Computed values

When the (11-20) surface of Ga2PAs (space group R3m) (3.9 Å film) is calculated with LDA, the mean nearest-neighbour distance is 2.308 Å, the slab thickness d between the centres of the outermost atoms is 2.564 Å and the shortest interatomic distance is 2.263 Å. We ran PBEsol on PtBi2 (space group Pa-3) (on the lattice of PtSb2) and found that its mean nearest-neighbour distance is 2.668 Å and its average distance from the Bi site to its 4 nearest neighbors is 2.730 Å. We ran r²SCAN+D3(BJ) on an atomically thin sheet of monoclinic MoSSe (space group Cm) (1L) and found that its mean nearest-neighbour distance is 2.441 Å, its distance between the outermost atomic planes is 3.352 Å, its length of lattice vector a is 3.237 Å and its unit cell dimension b is 5.601 Å. We ran PBEsol on monoclinic CdCrMnO4 (space group C2/c) ([100]–[010] shear strain: +1.8%) and found that its mean nearest-neighbour distance is 1.962 Å, its smallest first-neighbour distance of oxygen is 1.890 Å and its largest O–ligand distance in the first coordination shell is 2.232 Å. When tetragonal Ga3Zr (space group I4/mmm) (lattice parameters set to TiGa3 values) is calculated with PBEsol, the mean nearest-neighbour distance is 2.648 Å and the average distance from the Zr site to its 12 nearest neighbors is 2.793 Å. When sphalerite-type cadmium(II) telluride ((001)-plane biaxial strain: +2%, cell clamped out of plane) is calculated with PBEsol, the mean nearest-neighbour distance is 2.849 Å, the smallest first-neighbour distance of tellurium is 2.849 Å and the largest Te–ligand distance in the first coordination shell is 2.849 Å. When LaScO3 (space group P-6m2) (on the lattice of LaYO3) is calculated with PBEsol, the mean nearest-neighbour distance is 2.294 Å and the average distance from the Sc site to its 6 nearest neighbors is 2.249 Å. We ran PBEsol on rhombohedral BeSeTeZn (space group R3m) (uniaxial [0001] strain of +3%, laterally clamped) and found that its mean nearest-neighbour distance is 2.352 Å, its smallest first-neighbour distance of zinc is 2.462 Å and its largest Zn–ligand distance in the first coordination shell is 2.671 Å. When an atomically thin sheet of indium(II) sulfide (InS) is calculated with PBEsol, the mean nearest-neighbour distance is 2.517 Å, the distance between the outermost atomic planes is 5.159 Å, the length of lattice vector a is 3.842 Å and the average distance from the S site to its 3 nearest neighbors is 2.517 Å. When the (110) surface of LaTaN2O (space group Fmmm) (11.2 Å film) is calculated with PBEsol, the mean nearest-neighbour distance is 2.061 Å, the slab thickness d between the centres of the outermost atoms is 10.27 Å and the shortest interatomic distance is 1.869 Å. We ran PBEsol on orthorhombic vanadium monoboride (VB) (space group Cmcm) (lattice parameters set to TaB values) and found that its mean nearest-neighbour distance is 2.124 Å and its average distance from the V site to its 7 nearest neighbors is 2.412 Å. We ran PBEsol on trigonal GaHSnSr (space group P3m1) (lattice parameters set to SrGaGeH values) (remark: doubtful) and found that its mean nearest-neighbour distance is 2.101 Å. When the (10-10) surface of 1T-NiTe2 (space group P-3m1) (13.3 Å film) is calculated with PBEsol, the mean nearest-neighbour distance is 2.510 Å, the slab thickness d between the centres of the outermost atoms is 11.84 Å and the shortest interatomic distance is 2.487 Å. We ran r2SCAN on tetragonal AlBN2 (space group P-4m2) ([001]–[100] shear strain: +3%) and found that its mean nearest-neighbour distance is 1.699 Å, its smallest first-neighbour distance of aluminum is 1.821 Å and its largest Al–ligand distance in the first coordination shell is 1.846 Å. When rhombohedral B2PSb (space group R3m) (uniaxial [0001] strain of +3%, laterally clamped) is calculated with PBEsol, the mean nearest-neighbour distance is 2.050 Å, the smallest first-neighbour distance of boron is 1.961 Å and the largest B–ligand distance in the first coordination shell is 2.343 Å. When the (100) surface plane of hafnium zirconate (HfZrO4) (space group Pmmn) (7.1 Å thin film) is calculated with LDA, the mean nearest-neighbour distance is 1.997 Å, the slab thickness d between the centres of the outermost atoms is 5.670 Å and the shortest interatomic distance is 1.970 Å. When the (010) surface plane of C54-titanium disilicide (4.1 Å thin film) is calculated with PBEsol, the mean nearest-neighbour distance is 2.459 Å, the slab thickness d between the centres of the outermost atoms is 3.015 Å and the shortest interatomic distance is 2.436 Å. We ran PBEsol on an atomically thin sheet of GaInTe2 and found that its mean nearest-neighbour distance is 2.677 Å, its distance between the outermost atomic planes is 5.288 Å, its length of lattice vector a is 4.161 Å and its average distance from the Te site to its 3 nearest neighbors is 2.754 Å. When cubic MgRh (space group Pm-3m) (lattice parameters set to RhAl values) is calculated with PBEsol, the mean nearest-neighbour distance is 2.574 Å and the average distance from the Mg site to its 8 nearest neighbors is 2.574 Å. When monoclinic zinc pyroarsenate (Zn2As2O7) (space group C2/m) ((010)-plane biaxial strain: +2.4%, cell clamped out of plane) is calculated with PBE, the mean nearest-neighbour distance is 1.788 Å, the smallest first-neighbour distance of arsenic is 1.717 Å and the largest As–ligand distance in the first coordination shell is 1.756 Å. We ran PBE on monoclinic Nb5Ti2 (space group C2/m) ((001)-plane biaxial strain: +2%, cell clamped out of plane) and found that its mean nearest-neighbour distance is 2.851 Å, its smallest first-neighbour distance of niobium is 2.837 Å and its largest Nb–ligand distance in the first coordination shell is 3.454 Å. When the (100) surface plane of beta-gallia (space group C2/m) (12.1 Å thin film) is calculated with PBE, the mean nearest-neighbour distance is 1.888 Å, the slab thickness d between the centres of the outermost atoms is 10.22 Å and the shortest interatomic distance is 1.851 Å. When the (010) surface plane of monoclinic barium disulfide (BaS2) (space group C2/c) (9.6 Å thin film) is calculated with PBE, the mean nearest-neighbour distance is 2.446 Å, the slab thickness d between the centres of the outermost atoms is 7.487 Å and the shortest interatomic distance is 2.097 Å. We ran LDA on the (111) surface plane of face-centered cubic nickel (9.9 Å thin film) and found that its mean nearest-neighbour distance is 2.406 Å, its slab thickness d between the centres of the outermost atoms is 7.858 Å and its shortest interatomic distance is 2.403 Å.